We ran DFT-r2SCAN on Zr3AuAl3 (Cmcm) and found that its absorption cross section per unit volume of a small sphere in water from 400 to 700 nm is 18 μm²/μm³ and its absorption cross section per unit volume of a small sphere in water from 700 to 1350 nm is 6.2 μm²/μm³. We ran r²SCAN+rVV10 on TlCu2ICl2 (P21/m) and found that its ΔHf is -0.69 eV per atom.